Calculated properties

compound, space group, method, result
HfZr₂S₂Te₃Se, P1, r2SCAN+D3(BJ), cell volume V (18 atoms) 494.8 Å³; volume per atom 27.49 Å³
Ga₃AlSb₄, P3m1, LDA, unit cell volume 222.6 Å³; number of formula units Z 1
AlBAs₂, P-6m2, LDA, unit cell volume 89.12 Å³; number of atoms in the cell 4
Zn₅SSe₄, R3m, PET-OMat-S (machine-learned potential), unit cell volume (hexagonal axes) 687.5 Å³; number of formula units Z 3; volume per atom 22.92 Å³